First-principles data

Q: What does r2SCAN meta-GGA give for an amorphous SiO2/HfO2 stack with an oxide layer whose cations are 75% barium and 25% scandium (remark: a learned potential made the glass)?
A: The threshold shift is -1.13 V, the added thickness is 2.88 Å and the energy per cation from its crystalline oxide is -1.11 eV.

Q: What does r2SCAN meta-GGA give for an a-SiO2/largely crystalline HfO2 stack with a dipole layer of HoO_x (remark: a learned potential made the glass)?
A: The threshold shift is -0.288 V, the added thickness is 2.472 Å and the energy per cation from its crystalline oxide is -0.033 eV.

Task: estimate the r2SCAN meta-GGA result for amorphous SiO2/HfO2 with an oxide layer of 75% B and 25% Nb (remark: a learned potential made the glass).
Answer: threshold shift -0.099 V, added thickness 2.48 Å and energy per cation from its crystalline oxide 0.117 eV